Simulation summary

[HSE06] Ba3TiAs3 [Cmce, orthorhombic]: sizes of the largest moments within atomic spheres (Ti) = 0.62 μB
[HSE06] CoMnTeO6 [P4_2nm, tetragonal]: sizes of the largest moments within atomic spheres (Mn) = 2.77 μB, sizes of the largest moments within atomic spheres (Co) = 2.57 μB
[HSE06] Li2V2(PO4)3 [P2_1/c, monoclinic]: sizes of the largest moments within atomic spheres (V) = 1.52 μB
[HSE06] RaMnCl5 [Cc, monoclinic]: sizes of the largest moments within atomic spheres (Mn) = 3.69 μB
[HSE06] Cs2LiNiBr6 [P-3m1]: sizes of the largest moments within atomic spheres (Ni) = 1.43 μB
[HSE06] CuRhBr6 [C2/m, monoclinic]: sizes of the largest moments within atomic spheres (Cu) = 0.54 μB, sizes of the largest moments within atomic spheres (Br) = 0.26 μB, sizes of the largest moments within atomic spheres (Rh) = 0.16 μB
[HSE06] TlZnRuCl6 [P312, trigonal]: sizes of the largest moments within atomic spheres (Ru) = 0.74 μB
[HSE06] Na2CoPd2O6 [C2/m, monoclinic]: sizes of the largest moments within atomic spheres (Co) = 2.61 μB
[HSE06] Fr2MnI5 [I4mm, tetragonal]: sizes of the largest moments within atomic spheres (Mn) = 4.26 μB
[HSE06] KMnP3O9 [R3, rhombohedral]: sizes of the largest moments within atomic spheres (Mn) = 4.29 μB
[HSE06] K2ZnNiF6 [Fm-3m]: sizes of the largest moments within atomic spheres (Ni) = 1.76 μB
[HSE06] CuMnO2F2 [Cmmm, orthorhombic]: sizes of the largest moments within atomic spheres (Mn) = 3.20 μB, sizes of the largest moments within atomic spheres (Cu) = 0.32 μB
[HSE06] Sr2YCu2NiO7 [Ima2, orthorhombic]: sizes of the largest moments within atomic spheres (Ni) = 1.92 μB, sizes of the largest moments within atomic spheres (Cu) = 0.69 μB, sizes of the largest moments within atomic spheres (O) = 0.23 μB
[HSE06] Rb2VCl5 [Fmm2, orthorhombic]: sizes of the largest moments within atomic spheres (V) = 1.68 μB
[HSE06] Rb3KF6 [C2/m]: sizes of the largest moments within atomic spheres (F) = 0.47 μB
[HSE06] Li2WBr6 [R-3, rhombohedral]: sizes of the largest moments within atomic spheres (W) = 1.36 μB
[HSE06] Li2Cr3(P2O7)2 [P-1, triclinic]: sizes of the largest moments within atomic spheres (Cr) = 3.15 μB
[HSE06] CsBaFe2Cl8 [C2/m, monoclinic]: sizes of the largest moments within atomic spheres (Fe) = 3.74 μB, sizes of the largest moments within atomic spheres (Cl) = 0.11 μB
[HSE06] MnTeO4 [Cmmm, orthorhombic]: sizes of the largest moments within atomic spheres (Mn) = 4.13 μB
[HSE06] Co(VO)2(PO4)2 [P2_1/c, monoclinic]: sizes of the largest moments within atomic spheres (Co) = 2.62 μB, sizes of the largest moments within atomic spheres (V) = 0.74 μB
[HSE06] Fr2NiI5 [I4mm, tetragonal]: sizes of the largest moments within atomic spheres (Ni) = 1.30 μB
[HSE06] Y2CuO4 [Cmce, orthorhombic]: sizes of the largest moments within atomic spheres (Cu) = 0.66 μB
[HSE06] K2MnF5 [C2/c, monoclinic]: sizes of the largest moments within atomic spheres (Mn) = 3.29 μB
[HSE06] RaGdFe2O5 [P4/mmm, tetragonal]: sizes of the largest moments within atomic spheres (Gd) = 6.92 μB, sizes of the largest moments within atomic spheres (Fe) = 3.76 μB